At the PET-MAD-S 1.6 (machine-learned potential) level, In2Al2P3As in Cm shows a unit cell volume (16 atoms) of 378.3 Å³.
According to optPBE-vdW, Ti2Se in P6_3/mmc has a cell volume of 107.2 Å³ and a number of formula units Z of 2.
At the MACE-MPA-0 (machine-learned potential) level, Bi4Se4ICl3 in Pm shows a unit cell volume of 394.4 Å³ and a number of formula units Z of 1.
According to r2SCAN+U+rVV10, FeBrCl5 in C2 has a unit cell volume (14 atoms) of 374.6 Å³.
At the r2SCAN meta-GGA level, Zn9Al4Sb4Se9 in I-4 shows a unit-cell volume (Z = 2) of 1287 Å³.
At the r2SCAN+rVV10 level, CsCuSnS3 in Pm shows a unit cell volume of 321.4 Å³ and a number of atoms in the cell of 12.
At the DFT (PBEsol) level, Cd7HgSe8 in P3m1 shows a unit cell volume of 451.7 Å³, a number of formula units Z of 1 and a volume per atom of 28.23 Å³.
At the r2SCAN meta-GGA level, rutile (titanium(IV) oxide) shows a conventional cell volume of 62.70 Å³, a number of formula units Z of 2 and a volume per atom of 10.45 Å³.